Calculated properties

[r²SCAN] MgO2 in Pa-3, -2% biaxial strain in the (001) plane: lowest optical phonon frequency at Γ (imaginary shown as negative) = 221.4 cm-1, average lattice thermal conductivity at 300 K = 41.28 W/mK, directionally averaged lattice thermal conductivity at 300 K without isotope scattering = 43.72 W/mK
[r²SCAN] tetragonal GeSiC₂ in P4̄m2, no. 115: lattice constant a = 3.156 angstrom, c = 4.457 angstrom, theoretical density = 4.665 g/cc, nearest-neighbor distance averaged over all atoms = 1.915 angstrom, minimum first-shell distance around Si = 1.896 angstrom, maximum first-shell Si–neighbour separation r_max = 1.896 angstrom
[r²SCAN with HSE06 band edges] tetragonal Ag₂AlBS₄ in I4̄, no. 82, S-site vacancy (V_S) (remark: further charges may be stable): number of singly occupied orbitals in the +2 charge state = 0.00, number of singly occupied orbitals in the 0 charge state = 0.00, number of singly occupied orbitals in the -1 charge state = 1
[r²SCAN] Y3RuAl3Ge2 in P-62m: elastic stiffness C11 = 164 GPa, elastic stiffness C12 = 40.0 GPa, elastic stiffness C13 = 69.8 GPa, elastic stiffness C33 = 199 GPa, elastic stiffness C44 = 95.1 GPa
[HSE] Rb2F13 in P-1: highest F on-site moment magnitude within atom-centered spheres = 0.49 μ_B
[r²SCAN] triclinic LaBO₃ in P1̄, no. 2: average net Bader charge per La atom = 2.26 e, average net Bader charge per B atom = 2.40 e, average net Bader charge per O atom = -1.55 e
[r²SCAN] orthorhombic La₃RhGa₂ in Pnma, no. 62: formation energy = -0.70 eV per atom
[r²SCAN+rVV10] Li2TlAlTe4 in I-4: Te 5p electron count per atom (filled states) = 4.6, normalized first moment of the occupied Te 5p projected density of states about the VBM = -1.57 eV
[r²SCAN] orthorhombic Mg₂RhIrSn₄ in Amm2, no. 38, recoil-free γ-ray resonance absorption by tin-119: average Mössbauer isomer shift (IS) referenced to CaSnO₃ or SnO₂ = 1.75 mm/s
[r²SCAN+U] CrTiVO6 in P42nm: Curie point temperature = 30 K, mean-field transition temperature TMF = 40 K, θCW = 40 K, magnon bandwidth W = 15 meV, spin stiffness D = 26 meV Å², exchange constant A = 0.35 pJ/m
[GGA-PBEsol] tetragonal Y₄CS₃ in I4/mmm, no. 139: lowest optical phonon frequency at Γ (imaginary shown as negative) = 97.71 cm-1
[HSE] tetragonal LaYAuZn in P4mm, no. 99: lowest optical phonon frequency at Γ (imaginary shown as negative) = 65.06 cm-1